Calculations on the (001) surface of MgZnSi2As4 (space group I-4) (ending in half a plane of As over MgSi, from the bulk band edges) with r2SCAN meta-GGA yield a valence band maximum below the vacuum level of 5.5 eV.